First-principles data

When Pd7Pt5 in C2/m is calculated with r²SCAN, the color coordinate L* is 90, the a* coordinate in CIELAB color space is 0.00, the b* coordinate in CIELAB colour space is 5 and the C*_ab is 5.
We ran r²SCAN on SrAg2SnGe in I4mm and found that its color coordinate L* is 71, its a* coordinate in CIELAB color space is -2, its b* coordinate in CIELAB colour space is -7 and its C*_ab is 7.